Calculated properties

| Crystal | Space group | System | Functional | Remark | Result | experiment |
|---|---|---|---|---|---|---|
| Mg$_3$Pd$_4$Si | P4/mmm | (1 0 3) slab | r²SCAN | - | surface energy 1.2 J/m^2 | - |
| lunar caustic (AgNO$_3$) | R3m | - | r²SCAN | - | convex hull distance ΔE$_{hull}$ 24 meV/atom; cohesive energy of the solid 3.51 eV per atom; ρ 4.62 g/cm^3 | AgNO3 (Pbca): density = 4.35 g/cm³ (298 K) |
| Ba$_9$Bi$_2$AsO$_3$ | P$\bar{3}$m1 | - | GGA-PBEsol | - | near-Fermi-level density of states (DOS, window half-width ≈ 0.4 eV) 0.509 states/eV per atom; E$_{mix}$ (ref. Ba$_3$BiO and Ba$_3$AsO, both Pm$\bar{3}$m) 3.534 meV/atom | - |
| ScTi$_5$Sn$_3$ | P6$_3$/mcm | - | r²SCAN | - | density of states at the Fermi level with spin-orbit coupling 0.52 per eV per atom | - |
| TiMnFePt | F$\bar{4}$3m | +2.25% biaxial strain in the (001) plane | GGA-PBEsol | - | orbital moment m$_{orb}$ of the most strongly magnetic element 0.023 Bohr magnetons; energy relative to the unstrained structure 7.110 meV/atom; direction-averaged in-plane stress σ$_{ip}$ (positive for tension) 4.292 GPa | - |
| La2GaAl7 | P-4m2 | - | r²SCAN | - | number of 5d electrons per lanthanum atom in filled states 2.2; mean energy of the filled lanthanum 5d states measured from the Fermi level -2.57 eV; number of 4f electrons per lanthanum atom in filled states 0.2; mean energy of the filled lanthanum 4f states measured from the Fermi level -1.39 eV; number of 4s electrons per gallium atom in filled states 1.1; mean energy of the filled gallium 4s states measured from the Fermi level -6.88 eV | - |
| KCd4P3 | R-3m | (0001) surface | r²SCAN+rVV10 | - | surface energy 0.6 J/m^2 | - |
| austenite Mn$_2$NiGa | - | - | r²SCAN | - | imaginary part of the interband dielectric function at 0.5 eV 42; imaginary part of the interband dielectric function at 0.75 eV 25; imaginary part of the interband dielectric function at 1 eV 24; imaginary part of the interband dielectric function at 1.25 eV 26; imaginary part of the interband dielectric function at 1.5 eV 18; imaginary part of the interband dielectric function at 2 eV 14 | - |
| Si$_{20.3}$Mg$_{17.9}$Ti$_{3.3}$O$_{45}$N$_{13.4}$ glass | - | - | HSE | a learned potential made the glass | theoretical E$_g$ (with band tails) 3.729 eV | - |
| Hf$_7$ZrO$_{16}$ | P1 | at 300 K | r²SCAN | - | lattice contribution to the thermal conductivity parallel to a 9.4 W/m-K; phonon thermal conductivity along b 9.2 W/m-K; κ$_L$,c 8.3 W/m-K | - |
| Cs$_2$PbBrI$_3$ | Immm | -0.8% biaxial strain in the (001) plane | r²SCAN | without LO-TO splitting | ω$_{max}$(Γ) 103 1/cm | - |
| zircon-type ZrSiO$_4$ | - | $\mathrm{P_{Si}}$–$\mathrm{P_{Si}}$ complex | HSE | some electrons of P_Si–P_Si(-4) may be the host's own; P_Si–P_Si(-4) may not be converged; some electrons of P_Si(-3) may be the host's own | binding energy of the complex for Fermi level at the host's own trapped electron's level (positive = bound) -0.31 eV | - |
| KSeH | P21/m | - | r²SCAN + SOC | - | SOC-corrected r2SCAN band gap 3.22 eV | - |
| TlVPS5 | C2/m | - | r²SCAN | - | electric field gradient V$_{zz}$ at Tl -5.92 ×10²¹ V/m²; Tl quadrupolar asymmetry parameter η$_Q$ 0.44; electric field gradient V$_{zz}$ at V -5.05 ×10²¹ V/m²; V quadrupolar asymmetry parameter η$_Q$ 0.04; magnitude of e²qQ/h at the V site 6.35 MHz; highest zero-field quadrupole resonance frequency of the V nuclei 1.36 MHz | - |
| Sc5Hf | Amm2 | - | r²SCAN | - | avg. Bader charge (Hf) -2.46 e | - |
| SrAlSiN3 | Cc | - | r²SCAN | - | theoretical E$_{gap}$ 3.9 eV | - |